Sn₃Si₃N₈ in C2 / PBEsol / conventional cell volume: 338.1 Å³ / number of atoms in the cell: 28 / volume per atom: 12.08 Å³
Ga₆Sr₅O₁₄ in P2₁/c / r2SCAN / conventional cell volume: 727.0 Å³ / number of atoms in the cell: 50
NiTiSi₂ in P4/mmm / MACE-MPA-0 (machine-learned potential) / conventional cell volume (Z = 1): 50.14 Å³
Sr₂NF in R3̄m / r2SCAN / conventional cell volume (hexagonal axes): 226.8 Å³ / number of formula units Z: 3
YbRh6As4 in P-6m2 / r2SCAN / conventional cell volume: 170.4 Å³ / number of atoms in the cell: 11
Pt₃Rh in P4/mmm / PBEsol / conventional cell volume: 58.77 Å³ / number of formula units Z: 1
NbTaC₂ in P4/mmm / PBE / conventional cell volume: 44.91 Å³ / number of atoms in the cell: 4
Cr₂Lu₂O₇ in I4₁/a / r²SCAN+U / conventional cell volume: 477.4 Å³ / number of formula units Z: 4